Crystal; Space group; Case; Theory; Remark; Zero phonon line (hole capture at charge 0) [eV]; Relaxation energy (hole capture at charge 0) [eV]; Mean phonon energy (hole capture at charge 0) [meV]; Lower bound on the Huang Rhys factor (hole capture at charge 0); Classical barrier to nonradiative capture (hole capture at charge 0) [eV]; Emission peak if radiative (hole capture at charge 0) [eV]
brannerite-type ZnV2O6; C2/m; Mo on V's site; DFT-HSE06; further charges may be stable; 2.86; 0.96; 80; 12.0; 0.94; 1.90